Computed values

HSE predicts that Hf3GeO8 (space group I-42m) has a computed direct band gap of 6.57 eV, a calculated density of 9.44 g/cm^3 and an energy relative to the most stable decomposition products of 16 meV per atom. the study of adsorption in HSE06 (starting from r2SCAN's structures) predicts that tetragonal Pd2LaP2 (103) (space group I4/mmm) has a hydrogen adsorption energy calculated with the HSE06 hybrid functional of -0.264 eV, an adsorption energy E_ads of CO calculated with the HSE06 hybrid functional of -0.47 eV and a HSE06 adsorption energy of H relative to that of CO of 0.21 eV.